First-principles data

Formula & Symmetry & Method & Phonon-limited resistivity at 300 K along the best direction in r2SCAN [μΩ cm] \\
\hline
Sc2Cd3In3 & Pmmm & r2SCAN meta-GGA & 13.30 \\
Zr4PdGa & I422 & r2SCAN meta-GGA & 52.77 \\